DFT results

[PBEsol] TiRh2 (Cmmm, orthorhombic): unit cell volume = 167.9 Å³, number of atoms in the cell = 12
[PET-MAD-S 1.6+D3(BJ) (machine-learned potential)] AtI3 (Cmc2_1, orthorhombic): unit-cell volume = 730.0 Å³, number of atoms in the cell = 16